First-principles data

Mn$_{17}$Si$_{2}$C$_{4}$ (#11); DFT-r2SCAN; energy above hull (E$_{hull}$): 58 meV per atom; E$_{coh}$: 4.21 eV atom⁻¹; DOS(E$_{F}$): 0.50 per eV per atom; γ$_{bare}$: 26.9 mJ/(mol K²); ρ$_{calc}$: 6.65 g/cm³
Mg2Rh4Zn3 (C2/m); DFT-r2SCAN; energy above hull (E$_{hull}$): 67 meV per atom; E$_{coh}$: 3.69 eV atom⁻¹; DOS(E$_{F}$): 0.44 per eV per atom; γ$_{bare}$: 9.36 mJ/(mol K²); ρ$_{calc}$: 8.56 g/cm³
Nd-Zn-Sn compound Nd$_{2}$Zn$_{5}$Sn (#63); DFT-r2SCAN (remark: 4f levels left out); energy above hull (E$_{hull}$): 0.0 meV per atom; DOS(E$_{F}$): 0.40 per eV per atom; γ$_{bare}$: 7.52 mJ/(mol K²); ρ$_{calc}$: 7.41 g/cm³; heat of formation with spin-orbit effects included: -0.515 eV atom⁻¹
amorphous 60SnO$_{2}$·28.9MgO·11.1Ga$_{2}$O$_{3}$; r2SCAN+rVV10 (remark: a learned potential made the glass); lattice vibrational entropy at 300 K: 2.27 k_B per atom; ZPVE: 69.9 meV per atom
Ca-Ni-Cu-Ga compound Ca$_{2}$Ni$_{3}$CuGa$_{4}$ (#115); DFT-r2SCAN; energy above hull (E$_{hull}$): 51 meV per atom; E$_{coh}$: 3.75 eV atom⁻¹; DOS(E$_{F}$): 0.51 per eV per atom; γ$_{bare}$: 12.0 mJ/(mol K²); ρ$_{calc}$: 5.96 g/cm³
americium tantalum nitride AmTaN$_{3}$ (#62); DFT-r2SCAN; energy above hull (E$_{hull}$): 88 meV per atom; E$_{coh}$: 6.10 eV atom⁻¹; DOS(E$_{F}$): 0.47 per eV per atom; γ$_{bare}$: 5.60 mJ/(mol K²); ρ$_{calc}$: 12.31 g/cm³; heat of formation with spin-orbit effects included: -1.229 eV atom⁻¹
Ni6Zn2B (Fm-3m); DFT-r2SCAN; energy above hull (E$_{hull}$): 34 meV per atom; E$_{coh}$: 4.31 eV atom⁻¹; DOS(E$_{F}$): 0.84 per eV per atom; γ$_{bare}$: 17.91 mJ/(mol K²); ρ$_{calc}$: 8.55 g/cm³
LaYMn$_{2}$Co$_{2}$As$_{4}$ (#21), on the lattice of LaYMn2Co2P4; PBEsol+DMFT; electronic specific-heat coefficient γ: 18.98 mJ/(mol K²)
delafossite AgAlO$_{2}$ (#166); DFT-r2SCAN; orientation-averaged linear thermal expansion coefficient α$_{L}$(300 K): 6.257 ×10⁻⁶ K⁻¹; average Grüneisen parameter at 300 K: 1.183; isobaric heat capacity at 300 K: 73.32 J/(mol K); entropy S at T = 298.15 K: 71.44 J/(mol K)
La-Ag-Al compound La$_{12}$AgAl$_{3}$ (#123); DFT-r2SCAN; energy above hull (E$_{hull}$): 59 meV per atom; E$_{coh}$: 3.97 eV atom⁻¹; DOS(E$_{F}$): 1.27 per eV per atom; γ$_{bare}$: 48.0 mJ/(mol K²); ρ$_{calc}$: 6.21 g/cm³
scandium cobalt copper silicide ScCoCuSi$_{2}$ (#119); DFT-r2SCAN; energy above hull (E$_{hull}$): 60 meV per atom; E$_{coh}$: 4.97 eV atom⁻¹; DOS(E$_{F}$): 0.31 per eV per atom; γ$_{bare}$: 3.65 mJ/(mol K²); ρ$_{calc}$: 5.27 g/cm³
Pt-Cu-Au compound PtCu$_{5}$Au$_{6}$ (#71); DFT-r2SCAN; energy above hull (E$_{hull}$): 28 meV per atom; E$_{coh}$: 3.86 eV atom⁻¹; DOS(E$_{F}$): 0.29 per eV per atom; γ$_{bare}$: 8.0 mJ/(mol K²); ρ$_{calc}$: 15.77 g/cm³; heat of formation with spin-orbit effects included: -0.060 eV atom⁻¹